1. TiTaIrCo₅ [Pmm2, #25]: LDA DOS within ~0.2 eV of E_F 1.067 states/eV per atom
2. Bi₅SbS₄Te₅ [Cm, #8], two-dimensional crystal, 1-layer: PET-OMat-S+D3(BJ) (machine-learned potential) cleavage energy 0.36 J/m^2
3. Ba₃SrRu₂O₉(010) slab [C2/c, #15], terminated by 2 Ba (out of Ba₂Ru₂) over 2 O, 2 O, 2 Ru (out of Ba₂Ru₂) and 4 O, from the bulk band edges: r²SCAN surface electron affinity χ 1.93 eV
4. Ca₂Au₅Sn [I4mm, #107]: r²SCAN NN Au–Sn separation 2.73 angstrom, NN Ca–Au separation 3.11 angstrom